Computed values

When titanium niobium oxide (TiNb3O6) (space group R-3) (temperature: 300, grain: 50) is calculated with Boltzmann equation in PET-MAD, on a structure that the potential relaxed and DFT didn't, the mean lattice thermal conductivity in grains of 50 nm at 300 K by the Boltzmann equation in a learned potential is 3.48 W/(m K).